In3O (P-3m1) was studied in PBEsol with the coupling to phonons, where its electronic heat capacity coefficient γel equals 7.47 mJ/(mol K²).